DFT results

Q: What does r²SCAN give for V2Rh3Pt3 (space group Pmmm)?
A: The Curie temperature is 357 K, the mean-field transition temperature T_MF is 435 K, the paramagnetic Curie–Weiss temperature is 435 K and the magnon bandwidth W is 348 meV.

Task: estimate the r2SCAN+U+rVV10 result for SrMnCl6 (space group C2/c).
Answer: Curie temperature 20 K, mean-field transition temperature T_MF 29 K, paramagnetic Curie–Weiss temperature 29 K, magnon bandwidth W 9.5 meV, spin wave stiffness D 31 meV Å² and A_ex 0.19 pJ/m

Q: What does r²SCAN give for TiVWMn (space group F-43m)?
A: The Curie temperature is 473 K, the mean-field transition temperature T_MF is 581 K and the paramagnetic Curie–Weiss temperature is 538 K.

Task: estimate the r2SCAN+U result for Na2CrF4 (space group P2_1/c).
Answer: Curie temperature 7.9 K, mean-field transition temperature T_MF 16 K, paramagnetic Curie–Weiss temperature 16 K, magnon bandwidth W 3.8 meV, spin wave stiffness D 3.8 meV Å² and A_ex 0.07 pJ/m
Experimentally, Na2CrF4 (P21/c) has a Curie-Weiss temperature of 0 K.